r²SCAN+SOC predicts that RuFrF6 (#166) has an orbital moment per F atom (M ∥ c) of 0.004 μB, an orbital moment per Ru atom (M ∥ a) of -0.032 μB and an orbital moment per F atom (M ∥ a) of 0.004 μB.
r²SCAN+SOC predicts that potassium strontium hexanitrocuprate(II) (#69) has an orbital moment per Cu atom (M ∥ a) of 0.018 μB and an orbital moment μL of Cu for b-axis magnetisation of 0.023 μB.
r²SCAN+SOC gives Co2FeTi3 (#123) an orbital moment per Co atom (M ∥ c) of 0.040 μB and an orbital moment per Co atom (M ∥ a) of 0.040 μB.
r²SCAN+SOC gives VCrGe (Pnma) an orbital moment per V atom (M ∥ a) of -0.018 μB and an orbital moment μL of V for b-axis magnetisation of -0.019 μB.
r²SCAN+SOC gives CoMo4Nb5 (#123) an orbital moment per Co atom (M ∥ c) of 0.066 μB and an orbital moment per Co atom (M ∥ a) of 0.065 μB.
r²SCAN+SOC predicts that SrLa3Mn3CrO12 (R3) has an orbital moment per Cr atom (M ∥ c) of -0.026 μB and an orbital moment per Cr atom (M ∥ a) of -0.024 μB.